{"formula": "calcite-type cadmium carbonate", "xc": "r2SCAN+rVV10", "ΔH_f [eV/atom]": -1.55, "experiment": "formation enthalpy -750.6 kJ/mol"}
{"formula": "Bi3Ti3O11", "sg": "Pn-3, no. 201", "xc": "r2SCAN", "crystal density [g/cm³]": 7.86, "energy relative to competing phases [meV/atom]": 49, "E_coh [eV/atom]": 5.38, "electronic DOS g(E_F) [per eV per atom]": 0.30}
{"formula": "ErMnGe", "sg": "Pnma, no. 62", "xc": "r2SCAN", "shear elastic modulus [GPa]": 56, "Young's modulus E [GPa]": 138}
{"formula": "Im-3m Na(111) on P6/mmm ThIr5(10-10)", "xc": "r2SCAN+rVV10", "W_sep [J/m2]": 1.87, "shortest distance across the interface [Å]": 2.82, "ΔΦ (Na relative to ThIr5) [eV]": -2.98}
{"formula": "AlMo(BO3)2", "sg": "R-3, no. 148", "xc": "r2SCAN+U", "maximum on-site magnetic moment [μB]": 1.86, "saturation magnetisation μ_0M_s [T]": 0.00, "energetic preference for ferromagnetism over the lowest-lying alternative ordering [meV per magnetic atom]": -7}
{"formula": "ZnInAlO4", "sg": "Cmcm", "xc": "GW (G0W0 from r2SCAN)", "calculated E_gap [eV]": 4.04}
{"formula": "KC3O4N3", "sg": "C2/m", "case": "O vacancy, site 8j at 0.05 0.16 0.81, in equilibrium with the phases into which the crystal would decompose", "xc": "r2SCAN with HSE06 band edges", "remark": "Its formation energy is below zero at every Fermi level, so either the crystal takes up this defect in bulk, or a competing phase that would limit it isn't listed", "energy of defect formation with the Fermi level at the gap centre [eV]": -0.72}
{"formula": "SrSi7N10", "sg": "Pc, no. 7", "case": "silicon antisite on the nitrogen site (Si_N), site 2a at 0.2 0.16 0.33, in the growth that favours it most", "xc": "r2SCAN with HSE06 band edges", "remark": "further charges may be stable", "charge-state +3 formation energy (E_F at the VB maximum) [eV]": -1.12, "charge-state +1 formation energy (E_F at the VB maximum) [eV]": 1.03, "charge-state 0 formation energy (E_F at the VB maximum) [eV]": 3.25, "charge-state -1 formation energy (E_F at the VB maximum) [eV]": 6.31}
{"formula": "Ba5ZnGa2", "sg": "I4/mcm, no. 140", "xc": "r2SCAN", "resistivity × MFP, worst axis [×10⁻¹⁶ Ω m²]": 62.9, "spin polarization of the current [%]": 34}
{"formula": "SrZnCoF6", "sg": "P-31c, no. 163", "xc": "r2SCAN+U", "one-dimensional r.m.s. amplitude of vibration of strontium atoms at 0 K [Å]": 0.043, "one-dimensional r.m.s. amplitude of vibration of zinc atoms at 0 K [Å]": 0.044, "one-dimensional r.m.s. amplitude of vibration of cobalt atoms at 0 K [Å]": 0.044, "one-dimensional r.m.s. amplitude of vibration of fluorine atoms at 0 K [Å]": 0.068}
{"formula": "Ba2ScCl7", "sg": "P2_1, no. 4", "xc": "r2SCAN+rVV10", "electron effective mass along the a axis [mₑ]": 1.9, "electron effective mass along [010] [mₑ]": 6.3}
{"formula": "Zr3IrAu2Al3", "sg": "P-62m", "xc": "r2SCAN", "minimum Ir–Al interatomic distance [Å]": 2.62, "minimum Au–Al interatomic distance [Å]": 2.63, "minimum Zr–Ir interatomic distance [Å]": 2.75}
{"formula": "Mg2GeS3", "sg": "P21/c", "xc": "HSE06+D3", "volume [Å3/atom]": 17.6}
{"formula": "FePa(PO4)2", "sg": "P-1, no. 2", "xc": "r2SCAN+U", "average partial charge on iron by Bader partitioning [e]": 1.60, "average partial charge on protactinium by Bader partitioning [e]": 2.81, "average partial charge on phosphorus by Bader partitioning [e]": 3.89, "average partial charge on oxygen by Bader partitioning [e]": -1.52}
{"formula": "Ba4LaRu3O12", "sg": "R-3m, no. 166", "case": "substitutional molybdenum on the ruthenium site (Mo_Ru) (site 1 of 2), 1 in 6", "xc": "PBEsol", "remark": "not the ground state", "electronic density of states near the Fermi level (within about 0.4 eV) [states/eV per atom]": 0.416, "degree of spin polarisation around E_F [%]": -34.96, "total magnetization of the cell [μB]": 6.059, "largest on-site spin moment [μB]": 0.960}
{"formula": "BaSrFe2O6", "sg": "P4/mmm", "xc": "r2SCAN+U", "lightness in the CIE L*a*b* color space": 58, "CIE a*": 2, "CIELAB b*": -12, "C* (CIELAB color)": 13}
{"formula": "USbSe", "sg": "P4/nmm, no. 129", "xc": "r2SCAN+rVV10", "crystal density [g/cm³]": 9.37}
{"formula": "RbLiBr2", "sg": "Cmcm", "case": "electrons", "xc": "HSE06 + SOC", "Seebeck coefficient at 600 K and a carrier concentration of 1e+18 cm⁻³ [uV/K]": -457, "Seebeck coefficient at 600 K and a carrier concentration of 1e+19 cm⁻³ [uV/K]": -263, "Seebeck coefficient at 600 K and a carrier concentration of 1e+20 cm⁻³ [uV/K]": -100}
{"formula": "MgHfNiCu", "sg": "F-43m, no. 216", "xc": "r2SCAN", "DOS(E_F) (with SOC) [per eV per atom]": 0.62, "spin-orbit-corrected cohesive energy E_coh [eV/atom]": 4.27}
{"formula": "ordered Sr0.5Ca0.5Sn2", "sg": "P2/m, no. 10", "xc": "PBEsol", "calculated E_gap [eV]": 0.00}
{"formula": "MgAg2ZnGa2", "sg": "P21/m", "xc": "r2SCAN", "principal component of the electric field gradient at the magnesium site [×10²¹ V/m²]": 2.05, "quadrupole asymmetry parameter for magnesium": 0.06, "size of the Mg NMR quadrupolar coupling C_Q [MHz]": 9.89, "highest-frequency Mg NQR line [MHz]": 2.96, "principal component of the electric field gradient at the zinc site [×10²¹ V/m²]": -3.65, "quadrupole asymmetry parameter for zinc": 0.80}
{"formula": "Sr3Ca2Al5Sn", "sg": "P-6m2, no. 187", "xc": "r2SCAN", "R at λ = 450 nm [%]": 54, "R at λ = 550 nm [%]": 55, "R at λ = 633 nm [%]": 56, "R at λ = 650 nm [%]": 54}
{"formula": "LiYGa4", "sg": "P-6m2, no. 187", "xc": "r2SCAN", "ΔH_f [eV/atom]": -0.57}
{"formula": "SrFeP", "sg": "P4/nmm, no. 129", "xc": "r2SCAN+rVV10", "minimum Fe–P interatomic distance [Å]": 2.30, "minimum Sr–P interatomic distance [Å]": 3.10}